orthorhombic antiperovskite Ba3SiO was studied in r2SCAN+rVV10, where its cell volume V (20 atoms) equals 607.6 Å³.
Within r2SCAN+U+rVV10, Na3MnIn3Br8 (R-3m) is found to have a volume of the unit cell (hexagonal axes, 45 atoms) of 1404 Å³.
Within HSE06 hybrid DFT, Ga2Al2AsSb3 (Pmm2) is found to have a unit cell volume of 220.0 Å³ and a number of atoms in the cell of 8.
Sr2Ag3AuAl6 (P-6m2) was studied in HSE06 hybrid DFT, where its conventional cell volume equals 243.3 Å³ and its number of atoms in the cell equals 12.
Within TPSS, PtNbTa2 (Fm-3m) is found to have a cell volume (16 atoms) of 273.6 Å³.
Within r2SCAN meta-GGA, Cs2Zn2ZrSe4S (C2/m) is found to have a conventional cell volume of 585.0 Å³ and a number of atoms in the cell of 20.
Ga2Ag2TeS3 (C2) was studied in r2SCAN meta-GGA, where its volume of the conventional unit cell equals 376.6 Å³ and its number of atoms in the cell equals 16.
Within r2SCAN+rVV10, Si (C2/m) is found to have a cell volume V of 257.4 Å³ and a number of atoms in the cell of 12.
SnGe2Te3 (P3m1) was studied in HSEsol, where its unit cell volume equals 167.8 Å³, its number of formula units Z equals 1 and its volume per atom equals 27.96 Å³.
vanadium pentoxide (C2/m) was studied in r2SCAN+rVV10, where its unit cell volume equals 373.2 Å³ and its number of formula units Z equals 4.
HgSnSTe (R3m) was studied in SevenNet-l3i5 (machine-learned potential), where its conventional cell volume (hexagonal axes) equals 650.3 Å³, its number of atoms in the cell equals 24 and its volume per atom equals 27.10 Å³.
Within AM05, PtAu2In (I-4m2) is found to have a cell volume of 138.3 Å³ and a number of formula units Z of 2.